Q: What does PBEsol give for RuGd<sub>3</sub>O<sub>7</sub> in Cmcm, orthorhombic?
A: The magnetic moment is 24.00 μB/formula unit.

Q: What does r²SCAN+U give for MnGe2O6 in P42/mnm?
A: The total magnetic moment is 3.00 μB/formula unit.

Task: estimate the PBEsol result for Rh<sub>2</sub>LaGe<sub>2</sub> in I4/mmm, tetragonal.
Answer: magnetic moment 0.00 μB/formula unit

Q: What does r²SCAN give for FeHfSi in P-62m, hexagonal?
A: The total magnetic moment per formula unit is 0.00 μB.

Task: estimate the r²SCAN+U result for Fe<sub>2</sub>CeSr<sub>3</sub>O<sub>9</sub> in P-3m1, trigonal.
Answer: total spin moment 8.00 μB per formula unit

Task: estimate the r²SCAN result for Mg4GeN4 in P-1.
Answer: total spin moment 0.00 μB per formula unit

Q: What does MS-PBEl give for Sn<sub>3</sub>Fe<sub>4</sub> in I4/mmm, tetragonal (remark: another spin order may be lower)?
A: The magnetic moment is 10.26 μB per formula unit.

Task: estimate the HSE06 result for Y2SiTe in I41/amd.
Answer: magnetic moment per formula unit 0.00 μB